[r²SCAN] monoclinic La2GaGe (P2_1/m): volume of the unit cell (8 atoms) = 220.6 Å³